| formula | symmetry | method | unit cell volume [Å³] | number of atoms in the cell | volume per atom [Å³] |
|---|---|---|---|---|---|
| cubic BiK₃ | Fm3̄m, No. 225 | r2SCAN+rVV10 | 620.2 | 16 | 38.76 |